| Formula | Symmetry | Theory | Density ρ [g/cm3] | Decomposition energy ΔE_d (compound minus competing phases) [meV/atom] | Cohesive energy [eV per atom] | Density of states at the Fermi level [per eV per atom] |
|---|---|---|---|---|---|---|
| cubic TiAu₂Zn | Fm-3m | GGA-PBE | 12.65 | -2 | 3.48 | 0.56 |